When amorphous B52H23N15Si10 at 2.345 g/cm³ is calculated with r2SCAN+rVV10 (remark: a learned potential made the glass), the Young's modulus is 234.007 GPa, the mean coordination number ⟨r⟩ is 4.904, the average bond distance is 1.752 Å, the ΔE_f is -0.158 eV/atom and the hydrostatic pressure is 6.613 GPa.

When a-SiC₁.₂₇₃ (ρ = 2.484 g/cm³) is calculated with r2SCAN+rVV10 (remark: a learned potential made the glass), the Young's modulus is 228.125 GPa, the average bond distance is 1.892 Å, the ΔE_f is 0.365 eV/atom and the hydrostatic pressure is -10.527 GPa.